DFT results

crystal & symmetry & system & method & remark & defect formation energy E^f for a mid-gap Fermi level [eV] \\
\hline
Rb$_2$PbO$_3$ & Pnma, No. 62 & aluminum atom occupying a lead lattice site, at the allowed chemical potentials that minimize its formation energy & r2SCAN with HSE06 band edges & - & 1.81 \\
BaAsSe3 & P21/c & Cl on Se's site, site 4e at 0.13 0.19 0.95, in the growth that favours it most & r2SCAN+rVV10 with HSE06 band edges & - & 1.23 \\
AgScSe2 & P-3m1 & Zr on Sc's site, in the growth that favours it most & r2SCAN with HSE06 band edges & - & 0.52 \\
Mg6TiO8 & Fm-3m & interstitial O, in the growth that favours it most & r2SCAN with HSE06 band edges & - & 3.51 \\
BaSr3F8 & Pm-3m & K on Ba's site, in the growth that favours it most & r2SCAN with HSE06 band edges & further charges may be stable & -1.59 \\
Ag$_2$CdSnSe$_3$S & Cm, No. 8 & interstitial hydrogen, at the allowed chemical potentials that minimize its formation energy & r2SCAN+rVV10 with HSE06 band edges & - & 1.10 \\
KCu$_3$Te$_2$ & C2/m, No. 12 & interstitial hydrogen, at the allowed chemical potentials that minimize its formation energy & r2SCAN with HSE06 band edges & - & 1.00 \\
Ag$_2$GaAlSe$_4$ & I$\bar{4}$, No. 82 & gallium-on-aluminum antisite defect, at the allowed chemical potentials that minimize its formation energy & r2SCAN+rVV10 with HSE06 band edges & - & 0.01 \\
C7H7NO6Sr & P-1 & C vacancy, site 2i at 0.18 0.68 0.91, in equilibrium with the phases into which the crystal would decompose & r2SCAN+rVV10 with HSE06 band edges & - & 1.16 \\
Dy$_2$OS$_2$ & P2$_1$/c, No. 14 & vanadium atom occupying a dysprosium lattice site, Wyck. 4e, frac. coords 0.08 0.14 0.32, defect's lowest-energy growth limit & r2SCAN with HSE06 band edges & - & 1.36 \\
AgAlP2S6 & Fdd2 & F on S's site, site 16b at 0.03 0.27 0.66, in the growth that favours it most & r2SCAN with HSE06 band edges & - & 1.59 \\
SrSeO3 & P21/m & Ni on Sr's site, in the growth that favours it most & r2SCAN with HSE06 band edges & - & 1.57 \\
Mg$_3$ZnSe$_4$ & P$\bar{4}$3m, No. 215 & magnesium-site vacancy, at the allowed chemical potentials that minimize its formation energy & r2SCAN+rVV10 with HSE06 band edges & further charges may be stable & 1.68 \\
tetragonal BaMoO$_4$ & - & nitrogen atom occupying an oxygen lattice site, at the allowed chemical potentials that minimize its formation energy & r2SCAN with HSE06 band edges & - & 2.51 \\
Li$_4$SeO$_5$ & C2/c, No. 15 & copper atom occupying a lithium lattice site, 8f (0.11, 0.17, 0.44), growth conditions giving the lowest defect formation energy & r2SCAN with HSE06 band edges & - & 1.80 \\
YScO$_3$ & P6$_3$cm, No. 185 & oxygen-site vacancy, Wyckoff position 6c at (0.36, 0, 0.44), growth conditions giving the defect its lowest formation energy & r2SCAN with HSE06 band edges & further charges may be stable & -2.14 \\
TiSn9O20 & C2/m & Ti on Sn's site, site 4i at 0.2 0 0.2, in the growth that favours it most & r2SCAN with HSE06 band edges & - & 0.24 \\
Bi6Ti3TeO18 & P1 & interstitial H, in the growth that favours it most & r2SCAN with HSE06 band edges & further charges may be stable & 0.33 \\
CuGaTeSe & Cc, No. 9 & tellurium-on-selenium antisite defect, at the allowed chemical potentials that minimize its formation energy & r2SCAN+rVV10 with HSE06 band edges & - & 0.04 \\
X1 phase Y$_2$SiO$_5$ & - & erbium atom occupying an yttrium lattice site, Wyck. 4e, frac. coords 0.03 0.13 0.23, defect's lowest-energy growth limit & r2SCAN with HSE06 band edges & - & 0.14 \\
Hg2P2O7·2H2O & P-1 & Ag on Hg's site, site 2i at 0.19 0.23 0.02, in equilibrium with the phases into which the crystal would decompose & r2SCAN with HSE06 band edges & - & 0.88 \\
Ba$_3$TiS$_5$ & I4/mcm, No. 140 & phosphorus atom occupying a sulfur lattice site, crystallographic site 16l, frac. coords. 0.15 0.65 0.35, growth regime where the defect forms most easily & r2SCAN+rVV10 with HSE06 band edges & - & 1.36 \\
ZrS$_2$ & P6$_3$mc, No. 186 & zirconium-site vacancy, at the allowed chemical potentials that minimize its formation energy & r2SCAN+rVV10 with HSE06 band edges & - & 3.23 \\
Be$_5$Te$_3$Se$_2$ & I$\bar{4}$m2, No. 119 & nitrogen atom occupying a tellurium lattice site, Wyckoff position 2c at (0, 0.5, 0.25), growth conditions giving the defect its lowest formation energy & r2SCAN with HSE06 band edges & - & 1.34 \\
BaSm$_2$PtO$_5$ & P4/mbm, No. 127 & vanadium atom occupying a platinum lattice site, at the allowed chemical potentials that minimize its formation energy & r2SCAN with HSE06 band edges & - & 4.64 \\
Cu$_2$In$_2$TeS$_3$ & C2, No. 5 & sulfur-on-tellurium antisite defect, at the allowed chemical potentials that minimize its formation energy & r2SCAN with HSE06 band edges & - & -0.08 \\
Ba2ZnN2 & I4/mmm & Li on Zn's site, in the growth that favours it most & r2SCAN with HSE06 band edges & - & 1.36 \\
Ba$_2$YGaTe$_5$ & Cmc2$_1$, No. 36 & silicon atom occupying a gallium lattice site, at the allowed chemical potentials that minimize its formation energy & r2SCAN+rVV10 with HSE06 band edges & further charges may be stable & 0.40 \\
MgZn$_7$Se$_8$ & F$\bar{4}$3m, No. 216 & selenium-on-zinc antisite defect, Wyckoff site 4b, x = 0.5, y = 0.5, z = 0.5, growth conditions minimizing the defect formation energy & r2SCAN with HSE06 band edges & - & 1.77 \\
Tl$_3$BS$_3$ & P2$_1$/m, No. 11 & sulfur-on-boron antisite defect, at the allowed chemical potentials that minimize its formation energy & r2SCAN with HSE06 band edges & - & 0.74 \\
Tl$_3$VSe$_4$ & I$\bar{4}$3m, No. 217 & iron atom occupying a vanadium lattice site, at the allowed chemical potentials that minimize its formation energy & r2SCAN+rVV10 with HSE06 band edges & further charges may be stable & 0.83 \\
Mg$_2$B$_{24}$C & P$\bar{4}$n2, No. 118 & interstitial hydrogen, at the allowed chemical potentials that minimize its formation energy & r2SCAN with HSE06 band edges & - & 2.38 \\